- BiLaO$_3$ (P2$_1$/c, #14): r2SCAN b-axis hole effective mass 1.6 m0, hole mass 12° off [101] 3.7 m0, hole mass 7° off [10−1] 9.1 m0
- bismuth iodide (BiI$_3$) (P-31m, #162), Cu at an interstitial site (Cu$_{i}$): HSE06 double donor level (2+/+) above E$_v$ 0.46 eV, double donor level (2+/+) below E$_c$ 2.42 eV, donor level (+/0) above E$_v$ 2.38 eV, donor level (+/0) below E$_c$ 0.50 eV, acceptor level (0/-) above E$_v$ 2.54 eV, acceptor level (0/-) below E$_c$ 0.34 eV